First-principles data

We ran PBEsol on Li2SnF6 (space group P42/mnm) and found that its volume of the conventional unit cell (18 atoms) is 204.9 Å³.
We ran AM05 on RuAl$_2$ (space group No. 139) and found that its unit-cell volume (6 atoms) is 81.82 Å³ and its volume per atom is 13.64 Å³.
We ran r2SCAN on Fe$_6$NiPd (space group No. 166) and found that its unit cell volume (hexagonal axes) is 294.0 Å³ and its number of formula units Z is 3.
We ran r2SCAN on rutile-type palladium(II) fluoride (space group No. 136) and found that its unit cell volume is 84.24 Å³ and its number of atoms in the cell is 6.